Simulation summary

rhombohedral Nb₃CN (No. 160) | PET-OMat-S (machine-learned potential) (remark: without LO-TO splitting) | highest optical phonon frequency at Γ: 606 cm⁻¹
Ca2(HF)2(AsF6)(HF2)2F (P4322) | r2SCAN, harmonic | edge wavenumber ratio ν_high/ν_low for the first gap in the r2SCAN lattice vibration spectrum (1 in the absence of a gap): 1.11 | r²SCAN maximum phonon frequency ω_max: 3041 cm⁻¹ | lowest Γ-point optical phonon frequency (r2SCAN, negative if imaginary): 29 cm⁻¹
monoclinic TlHS (No. 4) | HSE06+D3 | calculated direct band gap: 2.43 eV | mass per unit volume: 6.14 g/cm³ | energy above the convex hull of competing phases: 24 meV atom⁻¹
cubic Ba₂SmMoO₆ (No. 225) | PBE (remark: 4f moments left out) | magnetic moment per atom: 0.02 μ_B/atom
cubic LiPtInPb (No. 216) | SCAN | average DOS within approximately ±0.2 eV of the Fermi level: 0.283 states/eV per atom | average electron speed at the Fermi level: 9.012 10⁵ m/s
CaO | r2SCAN+D3(BJ)-ATM | low-frequency dielectric constant: 13.7 [experiment: static permittivity = 12 (NaCl type)]
gamma-InSe, 2D sheet, 2 layers | PBE+D3(BJ) | energy of cleavage: 0.31 J/m²
rock-salt LuTe (Fm-3m) | r2SCAN+rVV10, for the best-conducting or the mean polarisation | lowest plasmon energy ħω_p (highest-conductivity or averaged polarization): 2.66 eV
hexagonal Ti₃Ta₃Si₂B (No. 189), no spin | r2SCAN | formation energy from the elements: -0.60 eV atom⁻¹
monoclinic KLi₂H₃S₃ (No. 8) | r2SCAN | formation energy from the elements: -0.83 eV atom⁻¹
BaAgO2 (P4/mmm) | r2SCAN | lowest of the three principal plasma energies: 0.41 eV | fraction of incident solar radiation absorbed by a flat surface: 55 %
rhombohedral Ti₂Be₂CN₂ (No. 166) | r2SCAN+rVV10 | formation energy from the elements: -1.28 eV atom⁻¹
orthorhombic Li₂O (No. 63) | r2SCAN | formation energy from the elements: -1.93 eV atom⁻¹ [experiment: Li2O (fluorite type, Fm-3m): formation enthalpy = -142.4 kcal/mol (298 K)]
AuCu3-type YIn3 (Pm-3m), +1.5% biaxial strain in the (001) plane, other dimensions held | r2SCAN | product of resistivity and electron mean free path in the ab plane: 12.08 10⁻¹⁶ Ω m² | ρλ along the c-axis: 10.49 10⁻¹⁶ Ω m² | E_strained − E_unstrained: 5.006 meV atom⁻¹ | average of the two in-plane principal stresses (tension taken as positive): 2.077 GPa
NaTlO2 (R-3m) | PET-OMAD-S (machine-learned potential) | mean phonon thermal conductivity κ_ph at a temperature of 300 K: 4.652 W/mK | lattice contribution to the thermal conductivity normal to the c axis at room temperature: 5.223 W/mK | κ_L,c(300 K): 3.511 W/mK | average κ_L at room temperature (isotopically pure): 4.657 W/mK
tetragonal VZr₂N₃ (No. 139) | LDA (remark: not the ground state) | magnetic moment per atom: 0.00 μ_B/atom